Calculated properties

According to r2SCAN+rVV10, a SrY2O4(001) [Pnma]/CdO(100) [Fm-3m] stack has a work of separation of 1.41 J/m², a minimum atom–atom distance between film and substrate of 2.20 Å and a potential step due to the interface dipole of 0.398 eV.

According to r2SCAN+rVV10, Pm-3m YPt3(111) on P63/mmc InGaO3(0001) (remark: this method failed a lab check: work of separation) has a work of separation of 1.98 J/m².